monolayer MoS2 on Ti(11-20) was studied in r2SCAN+rVV10 (remark: the sheet didn't stay whole), where its ideal work of separation (unrelaxed) equals 5.18 J/m2, its vertical separation d<sub>z</sub> at the interface equals 1.65 Å, its contact work function equals 3.29 eV and its vacuum level with the sheet relative to that without it equals 1.94 eV.

Within r2SCAN+rVV10, monolayer MoSe<sub>2</sub> contacted by Ta<sub>2</sub>Se is found to have an ideal work of separation (unrelaxed) of 0.360 J/m2, a vertical separation d<sub>z</sub> at the interface of 3.33 Å, a contact work function of 3.76 eV and a vacuum level with the sheet relative to that without it of 0.333 eV.